Calculated properties

Crystal, Space group, System, Theory, Binding energy Eb for V_O^+2 + V_O^+2 → (V_O–V_O)^+4 (positive means attraction) [eV], Binding energy Eb for V_O^0 + V_O^+1 → (V_O–V_O)^+1 (positive means attraction) [eV], Binding energy Eb for V_O^0 + V_O^0 → (V_O–V_O)^0 (positive means attraction) [eV], Binding energy Eb for V_O^-1 + V_O^-1 → (V_O–V_O)^-2 (positive means attraction) [eV], Binding energy Eb for V_O^-2 + V_O^-1 → (V_O–V_O)^-3 (positive means attraction) [eV]
ZrSiO4 (zirconium orthosilicate), I4_1/amd, (V_O–V_O) defect complex, PBE0, 0.99, 1.26, 0.34, 0.40, 0.18